DFT results

r²SCAN run on Cu4SnSiTe6 [Cm] finished: cell volume (24 atoms) = 656.5 Å³
r²SCAN run on tetragonal Nb7O17 [P-4m2] finished: cell volume = 329.8 Å³, number of formula units Z = 1
r²SCAN run on monoclinic Mg2SnGe2O8 [C2/m] finished: cell volume = 284.0 Å³, number of formula units Z = 2
GGA-PBEsol run on M-YNbO4 finished: cell volume (Z = 4) = 290.0 Å³
PET-MAD-S 1.6 (machine-learned potential) run on rhombohedral Y2ScInN4 [R3m] finished: cell volume (hexagonal axes) = 319.1 Å³, number of formula units Z = 3
HSE run on olivine-type Cd2GeO4 finished: cell volume (Z = 4) = 386.7 Å³
N12 run on hexagonal ZrRh2 [P63/mmc] finished: cell volume (Z = 2) = 95.46 Å³
GAM run on orthorhombic YbNi2AsP [Fmm2] finished: cell volume (Z = 4) = 290.8 Å³